First-principles data

We ran HSE06 on lithium at the gallium position next to carbon at the gallium position in GaN (remark: the host may rearrange around C_Ga–Li_Ga(+2)) and found that its net spin magnetic moment m_s at defect charge +2 is 1 μ_B.
We ran HSE06 on titanium at the silicon position next to carbon at the silicon position in β-Si₃N₄ [P6₃/m] (remark: some electrons of C_Si–Ti_Si(-4) may be the host's own; C_Si–Ti_Si(-4) may not be converged) and found that its net spin magnetic moment m_s at defect charge -4 is 0 μ_B.
We ran HSE06 on zirconium at the indium position next to germanium at the indium position in bixbyite In₂O₃ [Ia3̄] and found that its net spin magnetic moment m_s at defect charge +2 is 0 μ_B.
When gallium at the aluminum position next to calcium at the aluminum position in AlN is calculated with HSE06, the net spin magnetic moment m_s at defect charge +1 is 2 μ_B, the net spin magnetic moment m_s at defect charge 0 is 1 μ_B and the net spin magnetic moment m_s at defect charge -1 is 0 μ_B.
We ran HSE06 on a vacant oxygen site in polar orthorhombic HfO₂ [Pca2₁] and found that its net spin magnetic moment m_s at defect charge +2 is 0 μ_B, its net spin magnetic moment m_s at defect charge +1 is 1 μ_B, its net spin magnetic moment m_s at defect charge 0 is 0 μ_B, its net spin magnetic moment m_s at defect charge -1 is 1 μ_B and its net spin magnetic moment m_s at defect charge -2 is 0 μ_B.
When fluorine at an interstitial site next to a vacant silicon site in 4H-SiC is calculated with HSE06 (remark: v_Si–F_i can rearrange into a lower defect), the net spin magnetic moment m_s at defect charge -2 is 1 μ_B and the net spin magnetic moment m_s at defect charge -3 is 0 μ_B.